Calculated properties

According to DFT (PBEsol), Ag₃Cu (P4/mmm, No. 123) has a unit cell volume of 61.36 Å³, a number of atoms in the cell of 4 and a volume per atom of 15.34 Å³.
At the r2SCAN+rVV10 level, Cs₃BiO (P3₁, No. 144) shows a unit cell volume (Z = 9) of 1794 Å³.